DFT results

[r²SCAN] Al7Au4Y3 (space group C2/m, No. 12): shear modulus = 61.8 GPa, elastic modulus (E) = 155 GPa, transverse contraction ratio = 0.26, density = 7.75 g/cc, bulk modulus of elasticity = 107 GPa, universal anisotropy factor A_U = 0.16